DFT results

With PBEsol+SOC, we obtain for HoCo3B2 (P6/mmm) (+3% uniaxial strain along [11-20], other dimensions held) a highest spin magnetic moment among all atomic sites of 3.563 μ_B. Measurements on unstrained HoCo3B2 (phase not stated) find an ordered moment of 5.08 μB (for Ho, 4.5 K, neutron diffraction).

With HSE, we obtain for the titanium manganese selenide Ti$_4$MnSe$_8$ (R$\bar{3}$m, #166) a highest spin magnetic moment among all atomic sites of 4.430 μ_B.